DFT results

At the r²SCAN level, Y2IrInC (P4/mmm) shows a convex hull distance ΔE_hull of 79 meV/atom, a cohesive energy Ec of 5.70 eV per atom, a N(EF) of 0.45 per eV per atom, a bare electronic specific heat coefficient γ of 5.25 mJ/(mol K²), a D_calc of 8.25 g/cm³ and a ΔHf (incl. SOC) of -0.624 eV per atom. According to r2SCAN+rVV10, Y6P2Te3S (C2/m, No. 12) has a convex hull distance ΔE_hull of 18 meV/atom, a cohesive energy Ec of 5.51 eV per atom, a N(EF) of 0.37 per eV per atom, a bare electronic specific heat coefficient γ of 10.4 mJ/(mol K²), a D_calc of 5.51 g/cm³ and a ΔHf (incl. SOC) of -1.864 eV per atom. According to r²SCAN, La3Ni3Zn (Cmcm, No. 63) has a convex hull distance ΔE_hull of 0.0 meV/atom, a cohesive energy Ec of 4.19 eV per atom, a N(EF) of 0.74 per eV per atom, a bare electronic specific heat coefficient γ of 12.25 mJ/(mol K²) and a D_calc of 7.43 g/cm³. According to r²SCAN, Zr2Cr2Mn15 (Cm, No. 8) has a convex hull distance ΔE_hull of 88 meV/atom, a cohesive energy Ec of 3.48 eV per atom, a N(EF) of 0.49 per eV per atom, a bare electronic specific heat coefficient γ of 21.8 mJ/(mol K²) and a D_calc of 6.32 g/cm³. At the r²SCAN level, Ca3In2Ga2 (C2/m, No. 12) shows a convex hull distance ΔE_hull of 28 meV/atom, a cohesive energy Ec of 2.95 eV per atom, a N(EF) of 0.34 per eV per atom, a bare electronic specific heat coefficient γ of 5.67 mJ/(mol K²) and a D_calc of 4.28 g/cm³. At the r²SCAN level, Y6NiS5 (C2/m, No. 12) shows a convex hull distance ΔE_hull of 0.0 meV/atom, a cohesive energy Ec of 5.65 eV per atom, a N(EF) of 0.27 per eV per atom, a bare electronic specific heat coefficient γ of 7.7 mJ/(mol K²) and a D_calc of 4.85 g/cm³. At the r²SCAN level, Co2ZrIn (P63/mmc, No. 194) shows a convex hull distance ΔE_hull of 79 meV/atom, a cohesive energy Ec of 4.61 eV per atom, a N(EF) of 0.51 per eV per atom, a bare electronic specific heat coefficient γ of 4.84 mJ/(mol K²) and a D_calc of 8.35 g/cm³. According to r²SCAN, Ag2Au4Sb (I4/mmm) has a convex hull distance ΔE_hull of 125 meV/atom, a cohesive energy Ec of 3.08 eV per atom, a N(EF) of 0.34 per eV per atom, a bare electronic specific heat coefficient γ of 5.60 mJ/(mol K²), a D_calc of 13.84 g/cm³ and a ΔHf (incl. SOC) of 0.067 eV per atom. At the r²SCAN level, MgZr2Zn (P4mm, No. 99) shows a convex hull distance ΔE_hull of 56 meV/atom, a cohesive energy Ec of 3.76 eV per atom, a N(EF) of 0.70 per eV per atom, a bare electronic specific heat coefficient γ of 6.64 mJ/(mol K²) and a D_calc of 5.51 g/cm³. At the r²SCAN level, Ba3Th2PuN6 (C2/m, No. 12) shows a convex hull distance ΔE_hull of 47 meV/atom, a cohesive energy Ec of 5.47 eV per atom, a N(EF) of 0.014 per eV per atom, a bare electronic specific heat coefficient γ of 0.4 mJ/(mol K²), a D_calc of 8.64 g/cm³ and a ΔHf (incl. SOC) of -1.319 eV per atom. At the r²SCAN level, BaSrPt2Ga4 (Amm2) shows a convex hull distance ΔE_hull of 32 meV/atom, a cohesive energy Ec of 4.11 eV per atom, a N(EF) of 0.46 per eV per atom, a bare electronic specific heat coefficient γ of 8.72 mJ/(mol K²), a D_calc of 8.13 g/cm³ and a ΔHf (incl. SOC) of -0.779 eV per atom. According to r²SCAN, TaNbC (C2/m, No. 12) has a convex hull distance ΔE_hull of 4 meV/atom, a cohesive energy Ec of 7.98 eV per atom, a N(EF) of 0.23 per eV per atom, a bare electronic specific heat coefficient γ of 1.62 mJ/(mol K²), a D_calc of 11.33 g/cm³ and a ΔHf (incl. SOC) of -0.646 eV per atom. According to r²SCAN, LaZrZn2 (P4/mmm, No. 123) has a convex hull distance ΔE_hull of 54 meV/atom, a cohesive energy Ec of 3.41 eV per atom, a N(EF) of 0.71 per eV per atom, a bare electronic specific heat coefficient γ of 6.68 mJ/(mol K²) and a D_calc of 6.83 g/cm³. According to r²SCAN, NiRhPd2 (Cm) has a convex hull distance ΔE_hull of 70 meV/atom, a cohesive energy Ec of 4.52 eV per atom, a N(EF) of 0.96 per eV per atom, a bare electronic specific heat coefficient γ of 9.00 mJ/(mol K²) and a D_calc of 11.28 g/cm³. According to r²SCAN, MnBPO (Pmc21, No. 26) has a convex hull distance ΔE_hull of 398 meV/atom, a cohesive energy Ec of 4.89 eV per atom, a N(EF) of 0.06 per eV per atom, a bare electronic specific heat coefficient γ of 0.60 mJ/(mol K²) and a D_calc of 3.75 g/cm³. According to r2SCAN+rVV10, GaSnSe3 (Cmc21, No. 36) has a convex hull distance ΔE_hull of 66 meV/atom, a cohesive energy Ec of 3.43 eV per atom, a N(EF) of 0.25 per eV per atom, a bare electronic specific heat coefficient γ of 2.95 mJ/(mol K²), a D_calc of 5.35 g/cm³ and a ΔHf (incl. SOC) of -0.509 eV per atom. At the r²SCAN level, La4FeSn8 (Pmm2) shows a convex hull distance ΔE_hull of 39 meV/atom, a cohesive energy Ec of 4.21 eV per atom, a N(EF) of 0.40 per eV per atom, a bare electronic specific heat coefficient γ of 12.3 mJ/(mol K²), a D_calc of 7.01 g/cm³ and a ΔHf (incl. SOC) of -0.635 eV per atom. According to r²SCAN, Mg3Zn2In2 (C2/m) has a convex hull distance ΔE_hull of 98 meV/atom, a cohesive energy Ec of 1.89 eV per atom, a N(EF) of 0.31 per eV per atom, a bare electronic specific heat coefficient γ of 5.18 mJ/(mol K²) and a D_calc of 4.93 g/cm³. According to r²SCAN, Ag6Au5Zn (C2/m, No. 12) has a convex hull distance ΔE_hull of 29 meV/atom, a cohesive energy Ec of 3.05 eV per atom, a N(EF) of 0.28 per eV per atom, a bare electronic specific heat coefficient γ of 7.8 mJ/(mol K²), a D_calc of 13.75 g/cm³ and a ΔHf (incl. SOC) of -0.073 eV per atom. According to r²SCAN, Sr4ZnSn8 (Pmm2, No. 25) has a convex hull distance ΔE_hull of 111 meV/atom, a cohesive energy Ec of 3.13 eV per atom, a N(EF) of 0.42 per eV per atom, a bare electronic specific heat coefficient γ of 12.9 mJ/(mol K²), a D_calc of 5.58 g/cm³ and a ΔHf (incl. SOC) of -0.456 eV per atom. At the r²SCAN level, Zn7Ga6 (R-3m, No. 166) shows a convex hull distance ΔE_hull of 115 meV/atom, a cohesive energy Ec of 1.99 eV per atom, a N(EF) of 0.31 per eV per atom, a bare electronic specific heat coefficient γ of 9.4 mJ/(mol K²) and a D_calc of 6.85 g/cm³. At the r²SCAN level, La2RhAl (Amm2) shows a convex hull distance ΔE_hull of 84 meV/atom, a cohesive energy Ec of 4.81 eV per atom, a N(EF) of 0.80 per eV per atom, a bare electronic specific heat coefficient γ of 7.56 mJ/(mol K²) and a D_calc of 6.47 g/cm³. At the r²SCAN level, La2Co12Si7 (P-6, No. 174) shows a convex hull distance ΔE_hull of 80 meV/atom, a cohesive energy Ec of 5.01 eV per atom, a N(EF) of 0.66 per eV per atom, a bare electronic specific heat coefficient γ of 32.6 mJ/(mol K²) and a D_calc of 7.19 g/cm³. According to r2SCAN+rVV10, InSb2Se (R3m, No. 160) has a convex hull distance ΔE_hull of 80 meV/atom, a cohesive energy Ec of 2.98 eV per atom, a N(EF) of 0.40 per eV per atom, a bare electronic specific heat coefficient γ of 3.72 mJ/(mol K²), a D_calc of 6.35 g/cm³ and a ΔHf (incl. SOC) of -0.246 eV per atom.